Computed values

At the hybrid DFT (HSE06) level, C18H14FNO4 [P2_1, #4] shows a calculated band gap of 4.1 eV.

According to r2SCAN+rVV10 shifted to the HSE06 gap, double perovskite Cs2AgAuCl6 [I4/mmm, #139] has a refractive index at 589 nm (across c) of 1.39 and a refractive index at 589 nm (along c) of 2.10.

According to r2SCAN+rVV10, CoCrAs2 [Pmn2_1, #31] has a density of states within about 0.4 eV of the Fermi level of 0.425 states/eV per atom, a spin polarisation near the Fermi level of 29.03 % and a largest spin moment on one atom of 2.711 μB.

According to DFT (r2SCAN), C15H10N4 [P-1, #2] has a r2SCAN gap without the coupling of 0.99 eV.

At the r2SCAN+U level, SrMo2O2(P2O7)2 [P2_1/c, #14] shows a gap slope with pressure of 15.5 meV/GPa, a calculated gap slope with log volume of -1.18 eV, a calculated least direct gap slope with log volume of -1.21 eV, a log moment slope with log volume of 0.17 and a hydrostatic bulk modulus of 76.0 GPa.

At the r2SCAN with HSE06 band edges level, nitrogen substituting for silicon in Ir3Si5 [P2_1/c, #14] (4e site (0.45, 0.22, 0.31)) shows a transition level above valence band (-1/-2) of 1.20 eV, a transition level below conduction band (-1/-2) of 0.30 eV, a transition level above valence band (-2/-3) of 1.29 eV and a transition level below conduction band (-2/-3) of 0.21 eV.

At the r2SCAN+U+rVV10 shifted to the HSE06 gap level, RbCaCoBr5 [C2/c, #15] shows a refractive index at 589 nm (at 11° from a) of 1.74, a refractive index at 589 nm (along b) of 1.76 and a refractive index at 589 nm (at 12° from c) of 1.77.

At the MACE-MPA-0+D3(BJ) (machine-learned potential) level, CsLiCu2Br4 [I222, #23] (uniaxially strained by +1% along [100], zero transverse strain) shows an energy relative to the unstrained cell of 0.229 meV/atom and a uniaxial stress, positive in tension of 0.226 GPa.

At the DFT (r2SCAN) level, RbPd5Sb3 [Cmcm, #63] shows a bulk modulus of 86 GPa.

At the hybrid DFT (HSE06) level, Pd2OF3 [Pm, #6] shows a calculated least direct gap of 1.22 eV.

According to DFT (r2SCAN), Sc5Mg4Zn [P4/mmm] has a mean Bader charge (Sc) of 1.02 e, a mean Bader charge (Mg) of -0.76 e and a mean Bader charge (Zn) of -2.03 e.

According to DFT (r2SCAN), CuPtSe4 [P2/m, #10] has a states at Fermi level with spin-orbit coupling of 0.42 per eV per atom.